Sr₄GeP₄ in P4₂/nmc by r²SCAN+rVV10 shifted to the HSE06 gap → ordinary index no at 589 nm (E ⊥ c) 3.42, index of refraction for c-polarized light (589 nm) 3.22
AgInSeS in I2₁2₁2₁, n-type carriers by r²SCAN + spin-orbit coupling (remark: The undoped crystal's own electrons and holes change the coefficient by 10 μV/K or more up to 10¹⁸ per cm³ at 900 K, and the second set's often at heavier doping and lower temperature too. Those values hang on the gap, and on giving electrons and holes the same relaxation time. r2SCAN usually makes a gap too narrow. HSE06 gives these bands a gap of 1.23 eV) → maximum power factor divided by relaxation time at 300 K 1.2 ×10¹⁰ W/(m K² s), maximum power factor divided by relaxation time at 600 K 3.4 ×10¹⁰ W/(m K² s), maximum power factor divided by relaxation time at 900 K 6.2 ×10¹⁰ W/(m K² s)
NH₄(H₃PO₄)(H₂PO₄) in P2₁/c by r²SCAN+rVV10 → calculated direct band gap 6.32 eV
alpha-quartz SiO₂, pair made of a Ga-for-Si substitution and a Cu interstitial defect (Ga_Si–Cuᵢ) by HSE06 (remark: the host may rearrange around Ga_Si–Cu_i(-2)) → total magnetic moment in charge state -2 0 Bohr magnetons
LaAu₂Sn₂ in P2₁/m by r2SCAN → unscreened plasma frequency 3.78 eV, RMS Fermi velocity 5.91 ×10⁵ m/s, ρλ 22.2 ×10⁻¹⁶ Ω m², minimum plasma frequency 3.43 eV, Drude plasma energy (maximum over directions) 3.99 eV, ρλ along the most favorable axis 19.5 ×10⁻¹⁶ Ω m²
Li2NiO2 in P-3m1 by r²SCAN+U → shear modulus G 83.5 GPa, elastic modulus (E) 206 GPa, lateral contraction ratio ν 0.23, D_calc 4.18 g/cc, K 127 GPa, universal anisotropy index A^U 0.24
Sc₁₂Co₆In in Im3̄ by r2SCAN → unscreened plasma frequency 1.34 eV, RMS Fermi velocity 1.43 ×10⁵ m/s, ρλ 42.9 ×10⁻¹⁶ Ω m², transport spin polarization Pt -54 %
4H-SiC in P63mc, Sc on Si's site next to a vacancy of Si by r2SCAN (remark: Sc_Si–v_Si(-2) can rearrange into a lower defect; Sc_Si–v_Si can rearrange into a lower defect; v_Si can rearrange into a lower defect) → binding energy (Sc_Si (q = -1) + V_Si (q = -1) → (Sc_Si–V_Si) (q = -2), positive = bound) -0.46 eV